Calculated properties

r2SCAN gives FrTaTeO6 (P312) a unit cell volume (9 atoms) of 169.5 Å³.

optB88-vdW gives InAlC (F-43m) a unit cell volume (12 atoms) of 202.8 Å³ and a volume per atom of 16.90 Å³.